Compound & Symmetry & Case & Method & Remark & Result \\
\hline
Al$_{2}$GeO & I$\bar{4}$2d & holes in the valence band & r²SCAN with spin–orbit coupling & The undoped crystal's own electrons and holes change the coefficient by 10 μV/K or more up to 10²⁰ per cm³ at 300 K, up to 10²¹ at 600 K and up to 10²¹ at 900 K, and the second set's often at heavier doping and lower temperature too. Those values hang on the overlap, and on giving electrons and holes the same relaxation time. r2SCAN can close a real gap. HSE06 gives these bands no gap & maximum S²σ/τ at 300 K 3.1 ×10¹⁰ W/(m K² s); maximum S²σ/τ at 600 K 12 ×10¹⁰ W/(m K² s); maximum S²σ/τ at 900 K 22 ×10¹⁰ W/(m K² s) \\
Ca$_{2}$Pt$_{4}$GaSi$_{3}$ & P$\bar{4}$m2 & - & r2SCAN & - & bulk modulus B$_{0}$ 134 GPa \\